Q: What does r²SCAN with HSE06 band edges give for Mg on In's site in YInO3 (P63cm)?
A: The zero-phonon line (ZPL) for electron capture at q = 0 is 2.45 eV, the reorganization energy for electron capture by the q = 0 defect is 1.09 eV, the average phonon energy for electron capture in charge state 0 is 47 meV, the lower limit of the Huang-Rhys parameter for electron capture at q = 0 is 23.2, the classical ΔEb for nonradiative electron capture at charge 0 is 0.43 eV and the vertical emission energy for radiative electron capture by the 0 state is 1.37 eV.

Q: What does DFT (r2SCAN) give for LiBiPd2O4 (P4/nmm) (at 300 K)?
A: The phonon frequency below which 50% of the heat is carried for a grain size of 100 nm is 69 cm⁻¹ and the phonon frequency below which 90% of the heat is carried for a grain size of 100 nm is 204 cm⁻¹.

Task: estimate the DFT (r2SCAN) result for non-crystalline Zr–Nb (54 at.% Zr and 46 at.% Nb) (remark: a learned potential made the glass; some cells are partly ordered).
Answer: density 7.29 g/cm³

Q: What does DFT (r2SCAN) give for the (110) surface of YAu2 (I4/mmm) (ending in YAu2 over YAu2)?
A: The WF is 3.76 eV.

Task: estimate the DFT (r2SCAN) result for BaCu2GeS4 (P3121, no. 152).
Answer: highest longitudinal piezoelectric constant e 0.07 C/m², highest longitudinal piezoelectric charge constant d 1.0 pC/N, maximum shear piezoelectric coefficient d 2.2 pC/N, absolute hydrostatic piezoelectric constant dh 0.0 pC/N, largest longitudinal piezoelectric voltage constant 11.4 mV m/N and max. coupling kt² 0.1 %

Q: What does DFT (r2SCAN) give for KCoS2 (P-3m1)?
A: The mh (∥ ab) is 2.3 m0 and the effective hole mass along the crystallographic c axis is 4.2 m0.

Task: estimate the DFT (r2SCAN) result for Li4Sr3As2P2 (Immm, no. 71).
Answer: average volume per atom 20.8 Å³ per atom

Task: estimate the r²SCAN+U+rVV10 result for CoBrF (C2/m).
Answer: exfoliation energy normalised by in-plane area 14.6 meV/Å^2, exfoliation energy per atom 49 meV atom⁻¹, monolayer IP 6.82 eV, electron affinity EEA of the free-standing monolayer 4.07 eV and monolayer thickness excluding van der Waals radii 3.19 angstrom

Task: estimate the DFT (r2SCAN) result for gamma-KNO3.
Answer: mh (∥ ab) 3.0 m0 and effective hole mass along the crystallographic c axis 14 m0

Q: What does r²SCAN+rVV10 with HSE06 band edges give for CaI2 on MoTe2 (remark: this method failed a lab check: barrier for holes)?
A: The barrier height for holes going from the bottom layer to the top layer is 2.03 eV.

Q: What does hybrid DFT (HSE06) give for a pair made of an As substitutional on Ge and a F substitutional on O (As_{Ge}–F_{O}) in argutite (GeO2)?
A: The magnetic moment (q = +2) is 0 Bohr magnetons and the magnetic moment (q = 0) is 0 Bohr magnetons.

Task: estimate the DFT (r2SCAN) result for BaAu2Al3 (C2/m, no. 12).
Answer: density of states at the Fermi level with spin-orbit coupling 0.39 per eV per atom

Task: estimate the DD-RSH-CAM with spin-orbit coupling result for LaAsO4 (I41/a, no. 88).
Answer: computed DD-RSH-CAM direct–fundamental gap difference Eg,dir − Eg 0.00 eV

Q: What does r²SCAN+rVV10 with HSE06 band edges give for Pa-3 MgTe2(100) on Fm-3m RbCl(100)?
A: The barrier height for holes going from the film to the substrate is 2.59 eV and the barrier height for electrons going from the substrate to the film is -1.96 eV.

Q: What does r²SCAN+SOC give for ordered BeSiAs1.5P0.5 (C2, no. 5)?
A: The intrinsic Seebeck coefficient at 600 K with DOS scattering is -100 uV/K and the intrinsic Seebeck coefficient at 900 K with DOS scattering is -74 uV/K.

Task: estimate the AMSET without the carriers' screening of phonons (r²SCAN's bands fitted to HSE06's, with spin-orbit coupling) result for ordered ZnTe0.5S0.5 (I-42d, no. 122) (temperature: 600, bands: hse06, carriers: holes, doping: 19).
Answer: μh (AMSET, 600 K) 13 cm2/V·s, hole drift mobility along the second-best axis at T = 600 K from AMSET 11 cm2/V·s, fraction of hole scattering due to polar phonons in the pure crystal at 600 K 96 %, hole POP scattering rate at 600 K (undoped crystal) 147.0 per ps, hole drift mobility μ computed using AMSET at a carrier density of 10¹⁹ cm⁻³ and 600 K 11 cm2/V·s and electrical conductivity σ computed with AMSET for 10¹⁹ cm⁻³ hole doping at 600 K 18 S/cm